Within r2SCAN, S phase (Al₂CuMg) is found to have a highest phonon frequency of 342 cm-1, a mean phonon frequency of 215 cm-1, a Debye temperature of the mean phonon frequency of 412 K, a widest phonon gap of 10 cm-1, a zero point energy of 40.0 meV/atom and an isochoric specific heat at 298 K of 0.639 J/(g K).

IrRb₂F₆ in P3̄m1 was studied in r2SCAN, where its highest phonon frequency equals 600 cm-1, its mean phonon frequency equals 224 cm-1, its Debye temperature of the mean phonon frequency equals 429 K, its widest phonon gap equals 100 cm-1, its zero point energy equals 41.6 meV/atom and its isochoric specific heat at 298 K equals 0.413 J/(g K).